DFT results

## Cd1 Cu1 O2 [C2]
r2SCAN results
volume of the conventional unit cell: 190.2 Å³
number of atoms in the cell: 16

## Cu2 K1 S2 [Pnnm]
rev-vdW-DF2 results
volume of the conventional unit cell: 228.9 Å³
number of atoms in the cell: 10

## F1 Na2 O2 Sc1 [P-3m1]
r2SCAN results
volume of the conventional unit cell (Z = 1): 70.32 Å³

## NaCoO2 (sodium cobalt oxide) [Pna2_1]
r2SCAN results
volume of the conventional unit cell: 211.0 Å³
number of formula units Z: 4

## In4AlN2As3 [R3m]
PBE results
volume of the conventional unit cell (hexagonal axes, 30 atoms): 674.7 Å³

## O8 P2 Ra3 [R-3m]
r2SCAN results
volume of the conventional unit cell (hexagonal axes): 618.1 Å³
number of formula units Z: 3

## As1 Ba1 Cu2 F1 [R-3m]
HSE06 results
volume of the conventional unit cell (hexagonal axes, 30 atoms): 563.1 Å³

## hexagonal close-packed thallium metal
optB88-vdW results
volume of the conventional unit cell: 63.44 Å³
number of atoms in the cell: 2